DFT results

## VNbC2 (P-6m2)
rMS-RPBEl results
unit cell volume: 48.03 Å³
number of atoms in the cell: 4

## TiNbH6 (Pm-3)
r2SCAN results
unit cell volume: 47.84 Å³
number of atoms in the cell: 8

## ZrIn2 (I41/amd)
r2SCAN results
unit cell volume (24 atoms): 531.4 Å³

## MnCl2 (P-31m)
r2SCAN results
unit cell volume: 195.2 Å³
number of atoms in the cell: 9
volume per atom: 21.69 Å³

## GeSi5 (P3m1)
PBE results
unit cell volume (Z = 1): 125.4 Å³

## ZnCrAlO4 (Imma)
PBE+U results
unit cell volume: 288.7 Å³
number of formula units Z: 4

## SbBN2 (P3m1)
PBEsol results
unit cell volume: 42.42 Å³
number of formula units Z: 1

## Mn2FeC6As6 (P-31m)
r2SCAN results
unit cell volume: 316.0 Å³
number of formula units Z: 1

## inverse Heusler Fe2CoSi (F-43m)
r2SCAN results
unit cell volume (Z = 4): 172.0 Å³
volume per atom: 10.75 Å³

## LiPbAlP2 (Pmmm)
LDA results
unit cell volume (5 atoms): 112.9 Å³

## BaSrTi2O6 (I4mm)
PBEsol results
unit cell volume: 244.9 Å³
number of atoms in the cell: 20

## CsCd4As3 (P4/mmm)
PBEsol results
unit cell volume: 213.3 Å³
number of formula units Z: 1